r2SCAN+rVV10 run on Cl6CsGaHf (space group P-31c, #163) finished: theoretical direct gap E_g^dir = 3.58 eV, theoretical band-gap energy (incl. SOC) = 3.45 eV